DFT results

optB86b-vdW predicts that Cs2PdBr6 [I4/mmm, No. 139] (remark: the crystal is unstable) has an energy to give off solid Br of 0.23 eV per Br atom.